Computed values

formula	space group	functional	result
rhombohedral MoWN2	R-3m, rhombohedral	DFT-PBEsol	unit cell volume (hexagonal axes) 119.2 Å³; number of atoms in the cell 12
orthorhombic Co2MoHf2Ta	Fmm2, orthorhombic	DFT-PBEsol	cell volume (Z = 4) 372.0 Å³